DFT results

compound & symmetry & case & method & result \\
\hline
Mg4Cu2Zn3 & C2/m & - & DFT-r2SCAN & real part of the dielectric function at 633 nm -18; ε″(633 nm) 23 \\
AgSnSb & F4̄3m & under uniaxial strain of +2.25% in the [001] direction, other dimensions fixed & DFT (LDA) & lowest ω_opt(Γ) (< 0 if imaginary) 60.08 cm^-1 \\
Hf₃O & P6₃22 & - & DFT-r2SCAN & abs(CQ) for O 0.359 MHz; max. NQR freq. (O) 0.108 MHz \\
Sr3V2O6 & P-1 & - & DFT-HSE06 & maximum absolute local magnetic moment on V (atomic-sphere integration) 1.51 Bohr magnetons \\